DFT (r2SCAN) predicts that Cu2ZnSiSe4 in Pmn21 has a magnetic moment of 0.00 μB/formula unit.
TPSS predicts that MnN in P-62m (remark: another spin order may be lower) has a net magnetic moment of 2.31 μB/formula unit.
r2SCAN+U+rVV10 predicts that Co3O2(TeO3) in P1 has a magnetic moment of 0.75 μB per formula unit.
DFT (r2SCAN) predicts that eta-Ti4Ni2O has a magnetic moment per formula unit of 3.10 μB.
r2SCAN+rVV10 gives Fr2Rh3Se4 in Fmmm, orthorhombic a total spin moment per formula unit of 0.00 μB.
LAK predicts that ScCrO4 in Cmcm (remark: another spin order may be lower) has a net moment of 1.00 μB per formula unit.
LDA (VWN) predicts that VSnS2Se2 in P3m1 (remark: another spin order may be lower) has a magnetic moment per formula unit of 1.03 μB.
DFT (r2SCAN) gives MnFe8 in Fmmm, orthorhombic a net moment per formula unit of 0.00 μB.
DFT (PBEsol) predicts that Mo2CrPdN in P4/mmm, tetragonal has a net moment of 0.49 μB per formula unit.
DFT (PBEsol) gives Ba2SrFe3O9 in P-3m1, trigonal (remark: another spin order may be lower) a total magnetic moment per formula unit of 10.44 μB.
DFT (r2SCAN) predicts that Pb(HCO2)2 in P2_12_12, orthorhombic has a magnetic moment of 0.00 μB/formula unit.
DFT (r2SCAN) gives CdIn4C4H10F12 in R3m, rhombohedral a magnetic moment of 0.00 μB/formula unit.
r2SCAN+rVV10 gives SrSn3Te4 in R-3m a net magnetic moment of 0.00 μB/formula unit.
DFT (r2SCAN) gives Na2AgZn2TaO6 in C2/m, monoclinic a net moment of 0.00 μB/formula unit.
DFT (r2SCAN) predicts that BaZn2P2 in Pnma, orthorhombic has a total spin moment per formula unit of 0.00 μB.
r2SCAN+rVV10 predicts that MgInGaTe2Se2 in C2, monoclinic has a total spin moment of 0.00 μB/formula unit.
r2SCAN+rVV10 gives ThBi2 in P4/nmm a net magnetic moment per formula unit of 0.00 μB.
r2SCAN+rVV10 predicts that CsTlF2 in P2_1/c, monoclinic has a magnetic moment per formula unit of 0.00 μB.
DFT (r2SCAN) gives Ca2H2Te in P-3m1 a net moment of 0.00 μB per formula unit.
DFT (PBEsol) gives Nb4CN2 in I4/mmm, tetragonal a total magnetic moment of 0.00 μB/formula unit.
vdW-DF3-opt2 gives D88 Ti5Si3 a magnetic moment per formula unit of 0.00 μB.
DFT (r2SCAN) predicts that Cs3V5O14 in P31m, trigonal has a net moment of 0.00 μB per formula unit.
DFT (PBEsol) predicts that Co3Ge in Pm-3m has a net moment per formula unit of 2.62 μB.
DFT (r2SCAN) gives Ba2AuN in R-3m a net moment of 0.00 μB per formula unit.